At the r2SCAN with spin–orbit coupling level, free holes in HoHO in F-43m, no. 216 shows an absolute Seebeck coefficient S(T = 600 K) at doping level N = 1e+18 cm⁻³ of 850 μV/K, an absolute Seebeck coefficient S(T = 600 K) at doping level N = 1e+19 cm⁻³ of 652 μV/K, an absolute Seebeck coefficient S(T = 600 K) at doping level N = 1e+20 cm⁻³ of 453 μV/K and an absolute Seebeck coefficient S(T = 600 K) at doping level N = 1e+21 cm⁻³ of 257 μV/K.

According to r2SCAN with spin–orbit coupling, n-type conduction in type-II clathrate Ge in Fd-3m, no. 227 (remark: The undoped crystal's own electrons and holes change the coefficient by 10 μV/K or more up to 10¹⁸ per cm³ at 900 K, and the second set's often at heavier doping and lower temperature too. Those values hang on the gap, and on giving electrons and holes the same relaxation time. r2SCAN usually makes a gap too narrow. In the DFT code and without spin-orbit coupling, HSE06 gives these bands a gap of 1.43 eV) has an absolute Seebeck coefficient S(T = 600 K) at doping level N = 1e+18 cm⁻³ of -491 μV/K, an absolute Seebeck coefficient S(T = 600 K) at doping level N = 1e+19 cm⁻³ of -296 μV/K and an absolute Seebeck coefficient S(T = 600 K) at doping level N = 1e+20 cm⁻³ of -123 μV/K.

According to HSE06 with spin–orbit coupling, free holes in Sr4HfO6 in R-3c, no. 167 (remark: The holes are so heavy that they may hop rather than move in bands, which the calculation assumes) has an absolute Seebeck coefficient S(T = 600 K) at doping level N = 1e+18 cm⁻³ of 821 μV/K, an absolute Seebeck coefficient S(T = 600 K) at doping level N = 1e+19 cm⁻³ of 622 μV/K, an absolute Seebeck coefficient S(T = 600 K) at doping level N = 1e+20 cm⁻³ of 425 μV/K and an absolute Seebeck coefficient S(T = 600 K) at doping level N = 1e+21 cm⁻³ of 233 μV/K.

At the r2SCAN with spin–orbit coupling level, n-type conduction in AgZn2AlSe4 in I-42m, no. 121 shows an absolute Seebeck coefficient S(T = 600 K) at doping level N = 1e+18 cm⁻³ of -338 μV/K, an absolute Seebeck coefficient S(T = 600 K) at doping level N = 1e+19 cm⁻³ of -158 μV/K and an absolute Seebeck coefficient S(T = 600 K) at doping level N = 1e+20 cm⁻³ of -49 μV/K.

At the r2SCAN with spin–orbit coupling level, electrons in Mg2AlTaN4 in Pmn21 shows an absolute Seebeck coefficient S(T = 600 K) at doping level N = 1e+18 cm⁻³ of -602 μV/K, an absolute Seebeck coefficient S(T = 600 K) at doping level N = 1e+19 cm⁻³ of -406 μV/K, an absolute Seebeck coefficient S(T = 600 K) at doping level N = 1e+20 cm⁻³ of -222 μV/K and an absolute Seebeck coefficient S(T = 600 K) at doping level N = 1e+21 cm⁻³ of -95 μV/K.

According to HSE06, free holes in Pr2NCl3 in Ibam, no. 72 has an absolute Seebeck coefficient S(T = 600 K) at doping level N = 1e+18 cm⁻³ of 781 μV/K, an absolute Seebeck coefficient S(T = 600 K) at doping level N = 1e+19 cm⁻³ of 583 μV/K, an absolute Seebeck coefficient S(T = 600 K) at doping level N = 1e+20 cm⁻³ of 384 μV/K and an absolute Seebeck coefficient S(T = 600 K) at doping level N = 1e+21 cm⁻³ of 187 μV/K.

According to HSE06 with spin–orbit coupling, free holes in Cd5ZnO6 in C2/m, no. 12 has an absolute Seebeck coefficient S(T = 600 K) at doping level N = 1e+18 cm⁻³ of 821 μV/K, an absolute Seebeck coefficient S(T = 600 K) at doping level N = 1e+19 cm⁻³ of 623 μV/K, an absolute Seebeck coefficient S(T = 600 K) at doping level N = 1e+20 cm⁻³ of 425 μV/K and an absolute Seebeck coefficient S(T = 600 K) at doping level N = 1e+21 cm⁻³ of 230 μV/K.

According to HSE06 with spin–orbit coupling, holes in 2H-MoTe2 in P63/mmc has an absolute Seebeck coefficient S(T = 600 K) at doping level N = 1e+18 cm⁻³ of 665 μV/K, an absolute Seebeck coefficient S(T = 600 K) at doping level N = 1e+19 cm⁻³ of 467 μV/K, an absolute Seebeck coefficient S(T = 600 K) at doping level N = 1e+20 cm⁻³ of 272 μV/K and an absolute Seebeck coefficient S(T = 600 K) at doping level N = 1e+21 cm⁻³ of 102 μV/K.